Simulation summary

carbon dioxide (space group P4₂/mnm, tetragonal); r2SCAN+rVV10; unit cell volume (Z = 2): 80.94 Å³
copper (space group Fd-3m, cubic); PBEsol; unit cell volume: 289.1 Å³; number of atoms in the cell: 24
Sr6SiGeO2 (space group Imm2); HISS; volume of the unit cell: 507.9 Å³; number of formula units Z: 2
InAsSe₃ (space group R-3, rhombohedral); r2SCAN+rVV10; conventional cell volume (hexagonal axes, Z = 6): 782.7 Å³; volume per atom: 26.09 Å³
rock-salt zirconium nitride; r2SCAN+rVV10; unit-cell volume: 96.06 Å³; number of formula units Z: 4
Sr2NiPt3Si4 (space group P-4m2); r²SCAN; unit cell volume (Z = 1): 179.0 Å³
LaTa2Ge2 (space group I4/mmm); rMS-RPBEl; conventional cell volume (Z = 2): 204.6 Å³
Rb₂KRhF₆ (space group Fm-3m, cubic); r²SCAN; unit-cell volume (Z = 4): 705.6 Å³; volume per atom: 17.64 Å³
CoCuSb (space group F-43m, cubic); PET-OMat-S (machine-learned potential); unit cell volume (12 atoms): 206.1 Å³
ordered Cs₁.₅K₀.₅ThSe₃ (space group C2/m, monoclinic); r2SCAN+rVV10; volume of the unit cell: 865.0 Å³; number of atoms in the cell: 24
boron thiophosphate (space group I-4, tetragonal); LDA; unit cell volume (12 atoms): 213.3 Å³
NbMoN (space group P4/nmm, tetragonal); r²SCAN; unit cell volume: 74.46 Å³; number of atoms in the cell: 6; volume per atom: 12.41 Å³
ordered Rb₀.₅K₀.₅TlBr₁.₅Cl₀.₅ (space group Pm, monoclinic); HSE06; conventional cell volume (8 atoms): 305.1 Å³
Nb₂Ru₆B (space group Fm-3m, cubic); r²SCAN; volume of the unit cell (Z = 4): 493.6 Å³
Ti₅Pd₄P₄ (space group I4/m, tetragonal); r²SCAN; conventional cell volume (Z = 2): 376.2 Å³; volume per atom: 14.47 Å³
TaZrSi (space group Fmmm, orthorhombic); HISS; unit cell volume (24 atoms): 413.5 Å³